Simulation summary

[PBEsol] Li2SnTe3 (Cc): unit cell volume (Z = 4) = 761.0 Å³, volume per atom = 31.71 Å³
[PET-OMat-S (machine-learned potential)] monoclinic RbTlCuAuI4 (C2, no. 5): unit cell volume = 687.2 Å³, number of atoms in the cell = 16, volume per atom = 42.95 Å³
[PBEsol] rhombohedral Ta2Mo5 (R-3m, no. 166): unit cell volume (hexagonal axes) = 333.9 Å³, number of atoms in the cell = 21, volume per atom = 15.90 Å³
[HSE06] VTaGe4 (C2/m): unit cell volume = 182.2 Å³, number of atoms in the cell = 12